* Ge<sub>2</sub>TeSe (R3m, No. 160): r2SCAN+D4 magnetic moment 0.00 μB/formula unit
* BiCuW<sub>2</sub>O<sub>8</sub> (P2/c, No. 13): DFT-HSE06 magnetic moment 0.00 μB/formula unit
* CoNiAg<sub>14</sub> (Cmmm, No. 65): DFT (LDA) (remark: another spin order may be lower) total magnetization per formula unit 1.23 μB
* Cu<sub>3</sub>SnI<sub>6</sub> (P312, No. 149): r2SCAN+rVV10 net moment 0.00 μB/formula unit
* C15 YFe<sub>2</sub> (Fd-3m, No. 227): DFT-PBE total magnetization per formula unit 3.16 μB
* Be<sub>5</sub>TiN<sub>4</sub> (P6<sub>3</sub>/mmc, No. 194): DFT-r2SCAN magnetic moment 0.00 μB/formula unit
* BaAl2Se4 (Ama2): r2SCAN+rVV10 magnetic moment per formula unit 0.00 μB
* FeCoPtNi (Pmmm): WC net magnetic moment 5.53 μB per formula unit